Calculated properties

r2SCAN run on AgAu5Bi intermetallic in P4/mmm finished: rigidity modulus = 18.1 GPa, E-modulus = 51.4 GPa, Poisson's ratio = 0.42, theoretical density = 15.2 g/cm³, B = 106 GPa, universal anisotropy index (5G_V/GR + KV/KR − 6) = 1.4
r2SCAN run on CuGa4 in Cmcm finished: rigidity modulus = 23.2 GPa, E-modulus = 63.1 GPa, Poisson's ratio = 0.36, theoretical density = 6.71 g/cm³, B = 74.4 GPa, universal anisotropy index (5G_V/GR + KV/KR − 6) = 1.5
PBEsol run on ReO2 in Pbcn finished: rigidity modulus = 165 GPa, E-modulus = 418 GPa
r2SCAN+U run on gallium vanadium oxide Ga2V3O8 in C2/c finished: rigidity modulus = 70.7 GPa, E-modulus = 186 GPa, Poisson's ratio = 0.32, theoretical density = 4.98 g/cm³, B = 169 GPa, universal anisotropy index (5G_V/GR + KV/KR − 6) = 0.16
r2SCAN+U run on CuFeF6 in R32 finished: rigidity modulus = 42 GPa, E-modulus = 90 GPa
r2SCAN+rVV10 run on C6H16Cu2N2O12 in P-1 finished: rigidity modulus = 10.6 GPa, E-modulus = 27.9 GPa, Poisson's ratio = 0.31, theoretical density = 2.19 g/cm³, B = 20.7 GPa, universal anisotropy index (5G_V/GR + KV/KR − 6) = 4.3
r2SCAN run on fct iron platinum finished: rigidity modulus = 89 GPa, E-modulus = 234 GPa
r2SCAN run on LaYCu2GeSi in P3m1 finished: rigidity modulus = 57.3 GPa, E-modulus = 142 GPa, Poisson's ratio = 0.24, theoretical density = 6.23 g/cm³, B = 89.7 GPa, universal anisotropy index (5G_V/GR + KV/KR − 6) = 0.43